formula, symmetry, functional, phonon contribution to the entropy (T = 50 K) [J/(mol K)], phonon contribution to the entropy (T = 100 K) [J/(mol K)], phonon contribution to the entropy (T = 200 K) [J/(mol K)], phonon contribution to the entropy (T = 298 K) [J/(mol K)], phonon contribution to the entropy (T = 600 K) [J/(mol K)], phonon contribution to the entropy (T = 1000 K) [J/(mol K)]
orthorhombic Cu3NbTe2S2, Cmm2, DFT (r2SCAN), 36.0, 101.6, 206.4, 278.4, 412.8, 513.6